DFT results

Within r²SCAN+rVV10, RhLiCs2Br6 (P-3m1) is found to have a main component Vzz of the EFG tensor at Cs of 4.53 ×10²¹ V/m², a cesium electric field gradient (EFG) asymmetry parameter of 0.00, an absolute value of the nuclear quadrupole coupling constant of cesium of 0.375 MHz, a highest ν_NQR(Cs) of 0.080 MHz, a main component Vzz of the EFG tensor at Li of 0.022 ×10²¹ V/m² and a lithium electric field gradient (EFG) asymmetry parameter of 0.00.
Within r²SCAN+rVV10, GaK3Cs6Sb4 (P63/mmc) is found to have a main component Vzz of the EFG tensor at Cs of 6.91 ×10²¹ V/m², a cesium electric field gradient (EFG) asymmetry parameter of 0.14, an absolute value of the nuclear quadrupole coupling constant of cesium of 0.573 MHz, a highest ν_NQR(Cs) of 0.122 MHz, a main component Vzz of the EFG tensor at K of -1.77 ×10²¹ V/m² and a potassium electric field gradient (EFG) asymmetry parameter of 0.22.